Task: estimate the DFT-r2SCAN result for K2B4O5(OH)4 (Pbcn, #60).
Answer: energy above hull 0.0 meV/atom, cohesive energy 5.33 eV/atom and density 2.19 g/cm³

Task: estimate the DFT-r2SCAN result for PtF3 (R-3).
Answer: energy above hull 26 meV/atom, cohesive energy 3.40 eV/atom, density 7.83 g/cm³ and formation energy with spin-orbit coupling -1.338 eV/atom

Q: What does DFT-r2SCAN give for Cs7Nb(SO4)6 (R-3, #148)?
A: The energy above hull is 0.0 meV/atom, the cohesive energy is 4.52 eV/atom and the density is 3.54 g/cm³.

Q: What does r2SCAN+rVV10 give for C16H12N2O2 (P-1, #2)?
A: The energy above hull is 214 meV/atom, the cohesive energy is 5.31 eV/atom and the density is 1.55 g/cm³.

Q: What does r2SCAN+rVV10 give for InPSeS3 (P1, #1)?
A: The energy above hull is 26 meV/atom, the cohesive energy is 3.47 eV/atom and the density is 3.55 g/cm³.

Q: What does DFT-r2SCAN give for potassium lutetium double molybdate (P-3m1, #164)?
A: The energy above hull is 21 meV/atom, the cohesive energy is 5.86 eV/atom and the density is 4.03 g/cm³.

Q: What does r2SCAN+U give for cesium lutetium manganese oxide (CsLuMnO3) (Cmcm, #63)?
A: The energy above hull is 54 meV/atom and the density is 6.09 g/cm³.

Task: estimate the DFT-r2SCAN result for palladium hafnium fluoride (PdHfF6) (P-31c, #163).
Answer: energy above hull 43 meV/atom, cohesive energy 5.00 eV/atom, density 5.74 g/cm³ and formation energy with spin-orbit coupling -3.032 eV/atom

Q: What does DFT-r2SCAN give for K4Ti2(PO4)F9 (P21/c, #14)?
A: The energy above hull is 0.0 meV/atom, the cohesive energy is 5.05 eV/atom and the density is 2.80 g/cm³.

Q: What does DFT-r2SCAN give for sodium platinum iridium sulfide (Na2PtIr2S6) (C2/m, #12)?
A: The energy above hull is 0.0 meV/atom, the cohesive energy is 4.38 eV/atom, the density is 6.32 g/cm³ and the formation energy with spin-orbit coupling is -0.761 eV/atom.

Q: What does DFT-r2SCAN give for lithium copper zirconium sulfide (LiCu3ZrS4) (P-43m, #215)?
A: The energy above hull is 66 meV/atom, the cohesive energy is 4.36 eV/atom and the density is 3.96 g/cm³.

Q: What does r2SCAN+rVV10 give for the Cs-Ca-Mg-Bi compound Cs2CaMgBi2 (P-4m2, #115)?
A: The energy above hull is 1 meV/atom, the cohesive energy is 2.56 eV/atom, the density is 5.07 g/cm³ and the formation energy with spin-orbit coupling is -0.767 eV/atom.

Q: What does r2SCAN+rVV10 give for sodium bismuth plutonium telluride (Na3BiPu2Te6) (C2/m, #12)?
A: The energy above hull is 4 meV/atom, the cohesive energy is 3.48 eV/atom, the density is 6.53 g/cm³ and the formation energy with spin-orbit coupling is -1.078 eV/atom.

Task: estimate the DFT-r2SCAN result for La2N2Se (C2/c, #15).
Answer: energy above hull 0.0 meV/atom, cohesive energy 5.72 eV/atom and density 6.35 g/cm³

Q: What does r2SCAN+U give for KCeP4O12 (P21, #4)?
A: The energy above hull is 0.0 meV/atom and the density is 3.26 g/cm³.

Q: What does r2SCAN+U give for silver chromium fluoride (Ag5Cr2F12) (C2/m, #12)?
A: The energy above hull is 51 meV/atom and the density is 5.32 g/cm³.